{"formula": "GeSe₂", "sg": "Pa3̄, #205", "xc": "MS2", "remark": "doubtful: it includes the strain energy of another functional's geometry", "relative energy vs. the P41212 polymorph [meV per atom]": 164.1}
{"formula": "sperrylite (PtAs₂)", "xc": "vdW-DF-cx", "C33 [GPa]": 318, "C44 [GPa]": 72.6, "C66 [GPa]": 72.6}
{"formula": "Ti₄C₃S", "sg": "P6₃/mmc, #194", "xc": "DFT-r2SCAN", "cell volume per atom [A^3/atom]": 11}
{"formula": "Ca₂MnAl₂Si₄BO₁₆", "sg": "P1̄, #2", "xc": "r2SCAN+U", "magnetic moment [μB per atom]": 0.0}
{"formula": "GeP₂", "sg": "Pa3̄, #205", "case": "at a pressure of 4 GPa", "xc": "DFT-r2SCAN", "cell parameter a [angstrom]": 5.882, "D_calc [g/cm^3]": 4.391, "mean NN distance [angstrom]": 2.239, "min. Ge–1NN distance [angstrom]": 2.485, "longest Ge bond length in the first coordination shell [angstrom]": 2.485, "volume change [%]": -4.215}
{"formula": "SrNpBr₆", "sg": "R3̄, #148", "xc": "r2SCAN+U", "unsigned on-site spin magnetic moment (Np, w/ SOC) [Bohr magnetons]": 2.84, "total spin moment M_spin with spin–orbit coupling (SOC) [μB per formula unit]": 2.88}
{"formula": "Zn3BeS4", "sg": "R3m", "case": "at 600 K", "xc": "DFT-r2SCAN", "3rd-order/2nd-order force ratio in percent for thermal displacements with classical statistics": 26, "four-phonon scattering as a percentage of all scattering of heat-carrying phonons": 21, "percentage contribution of tunneling to thermal conductivity": 3}
{"formula": "Tl₃La₂PuTe₆", "sg": "C2/m, #12", "xc": "r2SCAN+rVV10", "ΔHf [eV per atom]": -1.2}
{"formula": "Bi₃InTe₆", "sg": "R3m, #160", "xc": "r2SCAN + SOC", "remark": "The undoped crystal's own electrons and holes change the coefficient by 10 μV/K or more up to 10¹⁹ per cm³ at 300 K, up to 10²⁰ at 600 K and up to 10²⁰ at 900 K, and the second set's often at heavier doping and lower temperature too. Those values, of which some even have their sign reversed, hang on the gap, and on giving electrons and holes the same relaxation time. r2SCAN usually makes a gap too narrow. HSE06 gives these bands a gap of 0.03 eV", "Sa (undoped, 300 K) [μV K⁻¹]": -62, "Sa (undoped, 600 K) [μV K⁻¹]": -73, "Sa (undoped, 900 K) [μV K⁻¹]": -91, "intrinsic c-axis thermopower at 600 K [μV K⁻¹]": 33}
{"formula": "Zr₂MoIn", "sg": "P4/mmm, #123", "xc": "PET-OMat-S (machine-learned potential)", "lowest q = 0 optical phonon frequency ν_opt (minus sign if imaginary) [cm⁻¹]": 107.7}
{"formula": "SrCd2SnSi", "sg": "I4mm", "xc": "SCAN+rVV10", "ΔHf [eV per atom]": -0.3}
{"formula": "Mg₄NiPdAl₂", "sg": "P6̄m2, #187", "case": "SL with (m, n) = (1, 1)", "xc": "EAM (force field)", "bulk modulus [GPa]": 64}